{"compound": "Ge2Si", "space_group": "#139", "method": "GFN1-xTB (tight binding)", "unit-cell volume (Z = 2) [Å³]": 126.8, "volume per atom [Å³]": 21.13}